r2SCAN+SOC run on BaYCuTe₂S (#63), holes (remark: The undoped crystal's own electrons and holes change the coefficient by 10 μV/K or more up to 10¹⁹ per cm³ at 900 K, and the second set's often at heavier doping and lower temperature too. Those values hang on the gap, and on giving electrons and holes the same relaxation time. r2SCAN usually makes a gap too narrow. HSE06 gives these bands a gap of 1.06 eV) finished: Seebeck coefficient at 600 K (doping 1e+18 per cm³) = 544 μV/K, Seebeck coefficient at 600 K (doping 1e+19 per cm³) = 354 μV/K, Seebeck coefficient at 600 K (doping 1e+20 per cm³) = 184 μV/K, Seebeck coefficient at 600 K (doping 1e+21 per cm³) = 72 μV/K
r²SCAN run on Ag3Cd2PuO6 (C2/m) finished: nearest neighbours (Ag–O) = 2.06 Å, nearest neighbours (Pu–O) = 2.16 Å, nearest neighbours (Cd–O) = 2.31 Å
DD-RSH-CAM run on BaIn₂O₄ (#14), Hᵢ finished: transition level above valence band (+1/0) = 3.90 eV, transition level below conduction band (+1/0) = 0.00 eV
r²SCAN run on Ni₃Se₈ (#148) finished: states at the Fermi level = 0.38 per eV per atom